Simulation summary

CrAg<sub>3</sub>Te<sub>4</sub> (#215), on the lattice of CrAg3Se4; r²SCAN; calculated band-gap energy: 0.0 eV
Hf4MoZn3 (P4/mmm); r²SCAN; absorption cross section per unit volume of a small sphere in water from 400 to 700 nm: 12 μm²/μm³; absorption cross section per unit volume of a small sphere in water from 700 to 1350 nm: 5.4 μm²/μm³